Ho<sub>2</sub>O<sub>2</sub>(SO<sub>4</sub>) (C2/c) by r2SCAN+rVV10 -> volume of the conventional unit cell 409.3 Å³, number of formula units Z 4
SrIn<sub>2</sub>S<sub>4</sub> (Cccm) by DFT-PBE -> volume of the conventional unit cell 752.4 Å³, number of formula units Z 4, volume per atom 26.87 Å³